DFT results

r2SCAN run on Ta2CuBa3O9 (C2/m) finished: hole mass (along b) = 0.94 m_e, hole mass (at 19° from [10−1]) = 1.1 m_e
r2SCAN run on Co4Ti4Ge7 (I4/mmm) finished: colour CIELAB (L*) = 74, colour CIELAB (a*) = -1, colour CIELAB (b*) = 2, colour CIELAB (C*) = 2
the study of doping limits (r²SCAN, against HSE06's band edges) run on takedaite (calcium orthoborate) finished: n-type doping limit below the conduction-band bottom = 1.383 eV, p-type doping limit above the valence-band top = 0.70 eV
r2SCAN run on (0001) Hf5Ge3 surface (P6_3/mcm), Hf3Ge3-terminated, with 2 Hf beneath finished: work function = 4.12 eV
r²SCAN+rVV10 run on B0.967Mn0.033N (P63/mmc), random alloy (remark: The cell didn't keep the structure that is given, since its atoms moved up to 1.1 Å from their sites, so its values are those of a distorted form) finished: mean sizes of spin moments in atomic spheres (Mn) = 2.94 μB
r2SCAN run on ScHfIrGa (P4mm) finished: unscreened plasma energy of free electrons = 4.41 eV, least unscreened plasma energy over polarisations = 4.07 eV, lowest plasmon = 15.31 eV, plasmonic quality −ε1/ε2 at 633 nm = 0.07, sunlight absorbed by an opaque piece = 44 %, daylight through a 10 nm film = 25 %
r2SCAN run on Zn2Pd2SrBa (P-3m1) (remark: doubtful) finished: density of states within about 0.2 eV of the Fermi level = 0.466 states/eV per atom
r2SCAN run on (110) cesium dinitramide surface (Pca2_1), NO-terminated, with O, a half-occupied layer of N4O2 and Cs beneath finished: surface energy = 0.16 J/m²